{"compound": "TlVTeO6", "space_group": "P312", "method": "r2SCAN meta-GGA", "splitting of the top two valence bands [eV]": 1.53}
{"compound": "Na₂LaSmS₄", "space_group": "No. 10", "method": "r2SCAN meta-GGA", "splitting of the top two valence bands [eV]": 0.00}
{"compound": "Mg₄SnSi", "space_group": "No. 123", "method": "r2SCAN meta-GGA", "splitting of the top two valence bands [eV]": 0.00}
{"compound": "Rb3AgI2", "space_group": "I4/mmm", "method": "r2SCAN+rVV10", "splitting of the top two valence bands [eV]": 1.95}
{"compound": "Cs₄CaHg₃F₁₂", "space_group": "No. 229", "method": "r2SCAN meta-GGA", "splitting of the top two valence bands [eV]": 0.77}
{"compound": "C₄N₂S₂BrCl", "space_group": "No. 62", "method": "r2SCAN+rVV10", "splitting of the top two valence bands [eV]": 0.00}
{"compound": "PbYAgS₃", "space_group": "No. 12", "method": "r2SCAN meta-GGA", "splitting of the top two valence bands [eV]": 0.21}
{"compound": "Rb3KAu2H6", "space_group": "P-3m1", "method": "r2SCAN meta-GGA", "splitting of the top two valence bands [eV]": 0.00}
{"compound": "Cs4OF2", "space_group": "Pbam", "method": "r2SCAN+rVV10", "splitting of the top two valence bands [eV]": 0.00}
{"compound": "In2F3", "space_group": "C2/m", "method": "r2SCAN meta-GGA", "splitting of the top two valence bands [eV]": 2.05}
{"compound": "KAlTe₂", "space_group": "No. 15", "method": "r2SCAN+rVV10", "splitting of the top two valence bands [eV]": 0.00}
{"compound": "C₉H₁₁NO₄S", "space_group": "No. 4", "method": "r2SCAN+rVV10", "splitting of the top two valence bands [eV]": 0.00}
{"compound": "PbZrF6", "space_group": "Fm-3m", "method": "r2SCAN meta-GGA", "splitting of the top two valence bands [eV]": 1.55}
{"compound": "C₁₀H₁₀Cl₄I₂N₂O₂U", "space_group": "No. 12", "method": "r2SCAN+rVV10", "splitting of the top two valence bands [eV]": 0.02}
{"compound": "Ag2HfS3", "space_group": "C2/m", "method": "r2SCAN meta-GGA", "splitting of the top two valence bands [eV]": 0.09}
{"compound": "YP₅O₁₄", "space_group": "No. 1", "method": "r2SCAN meta-GGA", "splitting of the top two valence bands [eV]": 0.02}